crystal  space group  case  method  remark  result
amorphous Ga28Sb27Te39Se6  -  -  r2SCAN+rVV10  a learned potential made the glass; its conductivities tend to be high  amorphous limit of thermal conductivity (Cahill–Pohl) at 300 K 0.31 W/(m·K); Cahill minimum lattice thermal conductivity κ_min at high temperature 0.32 W/(m·K); vL 2.68 km/s; transverse sound velocity 1.52 km/s
BaSI  C2/m, monoclinic  (010)-oriented surface, thickness t = 6.4 Å  WC  doubtful: it includes the strain energy of another functional's geometry  specific surface energy 0.25 J m⁻²